DFT results

According to DFT (PBEsol), Sc2CdSnO6 [P-6m2] has a conventional cell volume of 131.5 Å³ and a number of atoms in the cell of 10.
At the r2SCAN+rVV10 level, Fe3NiPd4Al8 [Pm-3m] shows a unit cell volume of 207.7 Å³ and a number of formula units Z of 1.
According to PET-MAD-S 1.6+D3(BJ) (machine-learned potential), RbCdInCl6 [P312] has a cell volume V (Z = 1) of 276.1 Å³.
At the DFT-LDA level, N [Pa-3] shows a conventional cell volume of 140.6 Å³ and a number of atoms in the cell of 8.
At the HSE06 hybrid DFT level, Li2Mg3GeSi [R3m] shows a volume of the unit cell (hexagonal axes, 21 atoms) of 387.4 Å³ and a volume per atom of 18.45 Å³.
At the HSE06 hybrid DFT level, Rb2SnZn2Te4 [C2/m] shows a volume of the unit cell of 626.6 Å³ and a number of atoms in the cell of 18.
At the PET-OMAD-S (machine-learned potential) level, AuIn4 [C2/m] shows a unit cell volume of 239.6 Å³, a number of atoms in the cell of 10 and a volume per atom of 23.96 Å³.
At the r2SCAN+D3(BJ)-ATM level, C16H12S2 [P21] shows a volume of the conventional unit cell of 624.5 Å³ and a number of atoms in the cell of 60.
At the r2SCAN meta-GGA level, Sr5Ag2 [C2/c] shows a unit cell volume of 1160 Å³ and a number of formula units Z of 4.
At the rev-vdW-DF2 level, K2CuAsCl6 [Fm-3m] shows a conventional cell volume of 992.0 Å³, a number of formula units Z of 4 and a volume per atom of 24.80 Å³.
According to r2SCAN meta-GGA, Zr6Re6AlSi5 [P-62c] has a volume of the conventional unit cell (Z = 2) of 582.5 Å³ and a volume per atom of 16.18 Å³.
At the r2SCAN meta-GGA level, Mg2ZrZn6 [P6/mmm] shows a unit cell volume of 149.8 Å³, a number of atoms in the cell of 9 and a volume per atom of 16.64 Å³.